First-principles data

Experiment gives ScN (Fm-3m) a thermal conductivity of 27.9 W/(m K) (cubic). With Boltzmann equation in r2SCAN, we obtain for rock-salt scandium nitride [Fm-3m] a fraction of the phonon thermal conductivity carried by interband tunneling at 300 K (r2SCAN BTE) of 0.46 %, a r2SCAN Boltzmann-transport lattice thermal conductivity anisotropy (highest/lowest direction) at 300 K of 1.00, a smallest principal value of the lattice thermal conductivity tensor at 300 K from the Boltzmann transport equation with r²SCAN of 39.38 W/m-K, a mean ratio of phonon line width to phonon frequency at 300 K (DFT-BTE, r2SCAN) of 1.26 % and a κl,avg at T = 300 K (r²SCAN) of 39.4 W/m-K.